According to r2SCAN, MgAl2B28 in Cm has a mean Bader charge (Mg) of 1.72 e, a mean Bader charge (Al) of 2.38 e and a mean Bader charge (B) of -0.23 e.

At the r2SCAN level, Y3IrGa3Si2 in P-62m shows a states at the Fermi level per eV per atom of its element (Y 4d) of 0.37, a states at the Fermi level per eV per atom of its element (Ir 5d) of 0.16, a states at the Fermi level per eV per atom of its element (Ga 4s) of 0.011, a states at the Fermi level per eV per atom of its element (Ga 4p) of 0.12 and a states at the Fermi level per eV per atom of its element (Si 3p) of 0.075.

At the r²SCAN+rVV10 level, the (110) face of PtTe4 in P2/m shows a work function of 4.80 eV.

At the PBEsol level, CaLaIr2 in Fm-3m shows a lowest optical phonon at the zone centre (negative if imaginary) of 78.53 cm⁻¹.

According to PBEsol, Cu2AlInO4 in R-3m has a volume of 11.7 Å³ per atom.

According to WC, CoNi2Zn in P4/mmm has a density of states within about 0.2 eV of the Fermi level of 0.868 states/eV per atom, a mean Fermi velocity of 3.057 10⁵ m/s, a spin polarisation near the Fermi level of -56.48 %, a largest spin moment on one atom of 1.707 μB, a magnetocrystalline anisotropy (positive for an easy axis) of 0.008 meV/atom and a magnetocrystalline anisotropy per volume (positive for an easy axis) of 0.116 MJ/m³.

According to WC, Na4Ag2SbBi in Amm2 has a theoretical band gap of 0.52 eV.

According to r²SCAN+rVV10 with HSE06 band edges, the hexagonal GaS (0001)/hexagonal Sc2O2S (0001) interface has a valence offset (film less substrate) of -0.721 eV and a conduction offset (film less substrate) of -1.69 eV.

According to r2SCAN, Ti2W2AlC3 in P6_3/mmc (remark: the magnetic order is undecided) has a magnetic moment of 0.09 μB per atom.

According to r²SCAN+rVV10, a-Te0.86As0.14 (remark: a learned potential made the glass; this method failed its lab check; its conductivities tend to be low) has a Allen-Feldman thermal conductivity (100 K) of 0.129 W/(m K), a Allen-Feldman thermal conductivity (150 K) of 0.133 W/(m K), a Allen-Feldman thermal conductivity (200 K) of 0.135 W/(m K), a Allen-Feldman thermal conductivity (250 K) of 0.136 W/(m K), a Allen-Feldman thermal conductivity (400 K) of 0.136 W/(m K) and a Allen-Feldman thermal conductivity (500 K) of 0.137 W/(m K).

At the r²SCAN+D3(BJ) level, VF5 in P4/n (under 1.5 GPa pressure) shows a lowest optical phonon at the zone centre (negative if imaginary) of 81.31 cm⁻¹.

According to HSE06, ZrPt5Ag2 in I4/mmm has a theoretical band gap of 0.00 eV.

According to r2SCAN, YIn6HfO12 in R-3 has a magnetic moment of 0.00 μB per atom.

According to diffusion Monte Carlo on cohesion (with LDA's fixed nodes, against r²SCAN+rVV10), Se in R-3 has a correction by diffusion Monte Carlo to the cohesive energy of -0.22 eV per atom.

According to r2SCAN, NbMnP in P-62m has a unscreened plasma energy of free electrons of 2.46 eV, a lowest plasmon of 21.64 eV, a sunlight absorbed by an opaque piece of 42 %, a daylight through a 10 nm film of 20 % and a mean interband ε2 from 800 to 2500 nm of 47.

According to r²SCAN+rVV10 shifted to the HSE06 gap, CsVH2Cl8 in C2/m has a refractive index at long wavelengths of 2.12, an electronic permittivity of 4.50, a refractive index at 589 nm of 2.56, a birefringence at long wavelengths of 0.070, a birefringence at 589 nm of 0.377 and an onset of direct absorption at 1 per μm of 1.83 eV.

At the r²SCAN+rVV10 level, a-Te0.34Se0.3S0.22Ge0.14 (remark: a learned potential made the glass) shows a harmonic heat capacity (500 K) of 0.289 J/(g K) and a harmonic heat capacity (600 K) of 0.291 J/(g K).

At the r2SCAN level, BaZn3Al2 in Cmcm shows a reflectance (450 nm) of 66 %, a reflectance (550 nm) of 67 %, a reflectance (633 nm) of 66 % and a reflectance (650 nm) of 65 %.

At the r2SCAN level, BaAlNpO6 in P312 shows a field gradient Vzz (Ba) of -11.8 ×10²¹ V/m², a field gradient's asymmetry (Ba) of 0.00, a quadrupole coupling size (Ba) of 67.5 MHz, a highest NQR line (Ba) of 33.7 MHz, a field gradient Vzz (Al) of -0.41 ×10²¹ V/m² and a field gradient's asymmetry (Al) of 0.00.

According to r2SCAN, TbNiGa2 in Cmcm (remark: metallic, and in good metals electrons carry most of the heat) has a bulk over shear modulus of 1.89, a longitudinal sound speed of 4.46 km/s, a transverse sound speed of 2.48 km/s, a mean sound speed of 2.77 km/s, a Debye temperature of 319 K and a minimum lattice thermal conductivity of 0.79 W/(m K).

At the r²SCAN+rVV10 level, ScCrTaO7 in Fdd2 shows a volume of 13.2 Å³ per atom.

According to r2SCAN, BaPbTi2O6 in I4mm has a volume of 13.0 Å³ per atom.

At the r²SCAN+rVV10 level, K3CeSn2Se6 in C2/m shows a band centre from the Fermi level (filled shells, Sn 5s) of -5.71 eV, an electrons per atom (filled shells, Sn 5p) of 1.8, an electrons per atom (filled shells, Se 4p) of 4.7 and a band centre from the Fermi level (filled shells, Se 4p) of -2.30 eV.

At the r2SCAN level, Ba6PdAg in R-3 shows a magnetic moment of 0.04 μB per atom.